First-principles data

DFT-r2SCAN run on Al4Pd4La3 (I-43m) finished: R(450 nm) = 47 %, R(550 nm) = 53 %, R(633 nm) = 57 %, R(650 nm) = 57 %
DFT-r2SCAN run on Ba2Ca3Al5Si5 (P-6m2) finished: R(450 nm) = 37 %, R(550 nm) = 41 %, R(633 nm) = 36 %, R(650 nm) = 36 %